Calculated properties

DFT-r2SCAN gives SrRuZnP2 in #129 a cell volume V of 194.0 Å³ and a number of formula units Z of 2. optB88-vdW gives wadeite-type K2Si4O9 a cell volume V of 365.7 Å³ and a number of formula units Z of 2. DFT-PBEsol gives 2H-LiNbS2 a cell volume V (8 atoms) of 123.4 Å³. SevenNet-l3i5 (machine-learned potential) predicts that InGa2N3 in #156 has a cell volume V of 157.7 Å³ and a number of formula units Z of 2. DFT-r2SCAN gives Ca2Fe2RuO8 in #5 a cell volume V of 312.0 Å³ and a number of atoms in the cell of 26. MACE-MPA-0 (machine-learned potential) gives SrOsO3 in #12 a cell volume V of 316.1 Å³, a number of atoms in the cell of 20 and a volume per atom of 15.80 Å³. DFT-PBEsol gives Zr4O7Te in #25 a cell volume V of 168.7 Å³, a number of formula units Z of 1 and a volume per atom of 14.06 Å³. PET-OMat-S (machine-learned potential) predicts that Au4C3 in R-3m (remark: doubtful: it relaxed to a cell whose proportions differ from the given one's by over 8%) has a cell volume V (hexagonal axes) of 326.9 Å³ and a number of formula units Z of 3. DFT-r2SCAN predicts that K3OCl in #127 has a cell volume V of 266.7 Å³, a number of atoms in the cell of 10 and a volume per atom of 26.67 Å³. HSE06+D3 gives HgAu2Se2 in #12 a cell volume V of 239.9 Å³ and a number of atoms in the cell of 10. optB88-vdW gives K2O in Pnma a cell volume V of 237.8 Å³, a number of formula units Z of 4 and a volume per atom of 19.82 Å³. MS0 predicts that Ba2Te2SeS in #1 has a cell volume V of 223.3 Å³, a number of formula units Z of 1 and a volume per atom of 37.22 Å³.